According to r²SCAN, monoclinic TiZr2ScN4 (P2/m) has an energy above hull of 49 meV/atom, a cohesive energy of 6.88 eV/atom, a states at Fermi level of 0.35 per eV per atom, an unenhanced Sommerfeld coefficient of 6.48 mJ/(mol K²) and a density of 6.12 g/cm³. According to r²SCAN, orthorhombic SnLaGe (Cmcm) has an energy above hull of 96 meV/atom, a cohesive energy of 4.35 eV/atom, a states at Fermi level of 0.62 per eV per atom, an unenhanced Sommerfeld coefficient of 4.41 mJ/(mol K²), a density of 6.74 g/cm³ and a formation energy with spin-orbit coupling of -0.661 eV/atom.